AlCuSTe (space group Ama2); r²SCAN; unit cell volume (32 atoms) 724.6 Å³; volume per atom 22.64 Å³
SrCaGe (space group F-43m); PBEsol0; unit cell volume 399.8 Å³; number of atoms in the cell 12
F3RbSn (space group P31c); r²SCAN; unit cell volume 493.0 Å³; number of atoms in the cell 20; volume per atom 24.65 Å³
Ti5MoAl2C4 (space group P3m1); SevenNet-l3i5 (machine-learned potential); unit cell volume (Z = 1) 153.2 Å³
SrCa (space group R-3m); GGA-PBEsol; unit cell volume (hexagonal axes) 276.1 Å³; number of formula units Z 3
sodium metaborate (NaBO2) (space group R-3c); r2SCANh; unit cell volume (hexagonal axes, 72 atoms) 769.0 Å³
B2NSb (space group R3m); PET-OMAD-S (machine-learned potential); unit cell volume (hexagonal axes, 12 atoms) 141.9 Å³
Cl5Fr2NbSe (space group I4mm); GGA-PBEsol; unit cell volume 573.0 Å³; number of atoms in the cell 18
Na2P2Pd (space group Cmcm); r2SCAN+rVV10; unit cell volume (Z = 4) 416.8 Å³
Pb4CdS3Se2 (space group I4/mmm); HSE06; unit cell volume (20 atoms) 539.1 Å³; volume per atom 26.96 Å³
M'-type yttrium tantalate; r²SCAN; unit cell volume 147.2 Å³; number of formula units Z 2
lanthanum scandate (LaScO3) (space group C2/m); GGA-PBE; unit cell volume (Z = 4) 287.5 Å³; volume per atom 14.38 Å³
Al3Au2HfNiZr2 (space group Amm2); HSE06; unit cell volume 315.1 Å³; number of atoms in the cell 18
Mo3SbSe5 (space group Cm); r2SCAN+rVV10; unit cell volume 750.6 Å³; number of atoms in the cell 36
BLiSe2 (space group I-42d); GGA-PBEsol; unit cell volume 278.3 Å³; number of atoms in the cell 16
NiScZn2 (space group Cmcm); r²SCAN; unit cell volume 241.0 Å³; number of formula units Z 4; volume per atom 15.06 Å³
LiTlO (space group R-3m); MACE-MPA-0+D3(BJ) (machine-learned potential); unit cell volume (hexagonal axes, Z = 6) 296.3 Å³
Ag2Cs3NaSi3Te9 (space group P213); r2SCAN+rVV10; unit cell volume (72 atoms) 2780 Å³
Ba3Pd8Bi (space group R3m); r²SCAN; unit cell volume (hexagonal axes, 36 atoms) 766.1 Å³
Li2MgSiTe2Se2 (space group Pc); r2SCAN+rVV10; unit cell volume (Z = 2) 423.5 Å³
LiMgOs2O6 (space group R32); MACE-MPA-0 (machine-learned potential); unit cell volume (hexagonal axes, 30 atoms) 311.5 Å³
BeCdP4Si2 (space group I-4); HSE06; unit cell volume 301.6 Å³; number of atoms in the cell 16
germanium carbide (GeC) (space group P3m1); r²SCAN; unit cell volume 119.1 Å³; number of atoms in the cell 10
LaRuNiAs2 (space group P4/nmm); GGA-PBEsol; unit cell volume (Z = 2) 171.4 Å³